Simulation summary

PBEsol run on B₂NP [I4̄2d], (110) biaxial strain, ε = +1.5% finished: out-of-plane strain normal to (110) = -0.399 %